Calculated properties

Gd₃SbO₇ (#63), absolute temperature 300 K by r²SCAN -> cubic forces at classical thermal displacements percent of harmonic 14, four phonon percent of heat carrying phonons scattering 23, tunnelling percent of conductivity 26
Al₁₁O₁₅N (#1) by r2SCAN+rVV10 -> bulk modulus 223 GPa
silver tin bismuth arsenide (Ag₁₂Sn₂BiAs) (#139) by MACE-MPA-0 (machine-learned potential) (remark: without LO-TO splitting) -> highest zone-center phonon 122 cm⁻¹
thallium strontium tantalum oxide (TlSr₂TaO₆) (#14) by HSE06 -> calculated band gap 3.8 eV
indium gallium aluminum selenide (InGaAlSe₃) (#8) by optB88-vdW -> calculated smallest direct gap 1.492 eV
Na₃SeH (#221) by HSE12 -> calculated band gap 4.2 eV
scandium niobium sulfide (ScNbS₄) (#12) by SCAN (remark: doubtful: it includes the strain energy of another functional's geometry) -> formation energy -1.3 eV per atom
NbMoW2 (P4/mmm) by LAK (remark: doubtful: it includes the strain energy of another functional's geometry) -> energy of mixing from NbW3 and NbMo3 in the P4/mmm structure 21.95 meV/atom
rubidium cadmium indium bromide (RbCdInBr₆) (#149) by r2SCAN+rVV10 -> formation energy -1.2 eV per atom
CaSnTeO₆ (#163), n-type conduction by HSE06 with spin–orbit coupling -> Seebeck coefficient at 300 K (doping 1e+18 per cm³) -383 μV/K, Seebeck coefficient at 300 K (doping 1e+19 per cm³) -194 μV/K, Seebeck coefficient at 300 K (doping 1e+20 per cm³) -59 μV/K
SiYMgTaOxNy glass (Si:Y:Mg:Ta = 77:13:5:5, O:N = 83:17) by a learned potential -> density 3.099 g/cm³, number density 72.551 atoms/nm³, mean coordination of the cations 4.361
Na5Sn2 (R-3m) by r²SCAN -> rms displacement along one axis at 0 K (Na) 0.085 Å, rms displacement along one axis at 0 K (Sn) 0.049 Å
As₁₃Ge₃₂Te₅₅ glass by r2SCAN+rVV10 (remark: a learned potential made the glass) -> density 5.369 g/cm³, Young's modulus 23.8 GPa, mean coordination 2.78, mean bond length 2.642 Å, formation energy 0.0645 eV/atom
Y-Zn-Al-Ga compound Y₆Zn₃AlGa₂ (#71), uniaxially strained by +1.2% along [001] by r²SCAN -> lowest optical phonon at the zone centre (negative if imaginary) 55.85 cm⁻¹
Bi2GeO5 (Cmc21), electrons by HSE06 with spin–orbit coupling -> highest power factor over relaxation time (300 K) 4.3 ×10¹⁰ W/(m K² s), highest power factor over relaxation time (600 K) 12 ×10¹⁰ W/(m K² s), highest power factor over relaxation time (900 K) 18 ×10¹⁰ W/(m K² s)
picromerite (K₂Mg(SO₄)₂·6H₂O) by r²SCAN -> bulk modulus 27 GPa